DFT results

Task: estimate the DFT-HSE06 result for a (100)-oriented surface of orthorhombic AlGa$_2$N$_2$As (No. 44) (3.4-Å-thick slab) (remark: doubtful: it includes the strain energy of another functional's geometry).
Answer: surface energy γ 0.60 J m⁻²

Q: What does DFT-r2SCAN give for the (104) surface of Sc4PdZn3 (P4/mmm)?
A: The surface energy γ is 1.41 J m⁻².

Q: What does BLYP give for a (001)-oriented surface of tetragonal intermetallic MnIr$_4$ (No. 87) (5.7-Å-thick slab) (remark: not the ground state; doubtful: it includes the strain energy of another functional's geometry)?
A: The surface energy γ is 2.34 J m⁻².

Task: estimate the r2SCAN+rVV10 result for a (10$\bar{1}$0)-oriented surface of hexagonal lutetium aluminum carbide (LuAl$_3$C$_3$) (No. 194).
Answer: surface energy γ 2.17 J m⁻²